compound	space group	method	result
monoclinic CoPt2NiSi4	Pm	GGA-PBE	unit cell volume (Z = 1) 108.8 Å³
orthorhombic La2CoSi	Amm2	r²SCAN	cell volume (Z = 2) 198.3 Å³
tetragonal CaMn2Ge2	I4/mmm	r²SCAN	conventional cell volume (Z = 2) 188.9 Å³
orthorhombic Sr2Mn2O5	Ama2	r2SCAN+U	unit cell volume (36 atoms) 478.1 Å³
GeSi7	R3m	LDA	conventional cell volume (hexagonal axes) 475.5 Å³; number of formula units Z 3
monoclinic Ag5Cu2	C2/m	EAM (force field)	volume of the conventional unit cell 218.7 Å³; number of atoms in the cell 14
δ-yttrium dihydride	-	r2SCAN+D3(BJ)-ATM	conventional cell volume 139.2 Å³; number of formula units Z 4
triclinic C8H26Al2N4	P-1	r2SCAN+D3(BJ)-ATM	unit cell volume 331.0 Å³; number of atoms in the cell 40; volume per atom 8.275 Å³
monoclinic Sr2Ca2Mg2Sb3As	Cm	r2SCAN+D3(BJ)	volume of the conventional unit cell 599.5 Å³; number of atoms in the cell 20
K2ScBO4	F-43m	PET-MAD-S 1.6 (machine-learned potential)	volume of the unit cell 482.3 Å³; number of atoms in the cell 32
SiP	P63/mmc	rev-vdW-DF2	unit cell volume (4 atoms) 61.98 Å³
VAs	P63/mmc	GGA-PBEsol	cell volume 58.71 Å³; number of formula units Z 2
theta-tantalum nitride	-	TPSS	unit cell volume 21.79 Å³; number of formula units Z 1
trigonal K3Li2CdF9	P-3m1	r²SCAN	cell volume 201.9 Å³; number of atoms in the cell 15; volume per atom 13.46 Å³
Cr7Ge	Pm-3	HSE	cell volume V (Z = 1) 91.42 Å³; volume per atom 11.43 Å³
rhombohedral Ga5N2PAs2	R3m	GGA-PBEsol	unit cell volume (hexagonal axes, 30 atoms) 521.1 Å³; volume per atom 17.37 Å³